DFT results

[PET-OMAD-S (machine-learned potential)] NbNi3 (space group Pm-3n): cell volume V = 97.56 Å³, number of formula units Z = 2
[DFT (PBEsol)] TaNb3Ni2 (space group Fmm2): cell volume V = 365.8 Å³, number of formula units Z = 4
[r2SCAN meta-GGA] NbVN2 (space group P-6m2): cell volume V = 38.94 Å³, number of formula units Z = 1
[mBEEF] RbCsAuBi (space group Ama2): cell volume V (Z = 4) = 707.4 Å³, volume per atom = 44.21 Å³
[r2SCAN+D3(BJ)] C7H11NO4 (space group P2_1): cell volume V = 359.8 Å³, number of formula units Z = 2
[PET-MAD-S 1.6 (machine-learned potential)] NaGaS2 (space group I-42d): cell volume V (16 atoms) = 364.3 Å³
[DFT (PBEsol)] Ge2MgS2Te (space group P3m1): cell volume V = 127.9 Å³, number of atoms in the cell = 6
[SevenNet-l3i5 (machine-learned potential)] Y2Mg3SiGe (space group P-1): cell volume V = 313.4 Å³, number of atoms in the cell = 14
[r2SCAN meta-GGA] Ti4TaW5N10 (space group Cm): cell volume V = 397.6 Å³, number of atoms in the cell = 40
[rigid-ion Morse (force field)] SnGeSi2O8 (space group P1): cell volume V = 215.6 Å³, number of formula units Z = 1
[HSE06+D3] Sn2Sb2Te5 (space group P-3m1): cell volume V (Z = 1) = 271.7 Å³
[DFT (PBEsol)] SnGe5N8 (space group Pm): cell volume V = 181.9 Å³, number of formula units Z = 1
[r2SCAN meta-GGA] ZrSi3O8 (space group P-4m2): cell volume V = 237.9 Å³, number of atoms in the cell = 12
[PET-MAD-S 1.6 (machine-learned potential)] TaV5Sn6 (space group Immm): cell volume V (Z = 2) = 489.0 Å³
[DFT (PBE)] CaZn5 (space group P6/mmm): cell volume V (Z = 1) = 105.6 Å³
[MACE-MPA-0 (machine-learned potential)] La2ScGaO6 (space group Fm-3m): cell volume V = 506.1 Å³, number of atoms in the cell = 40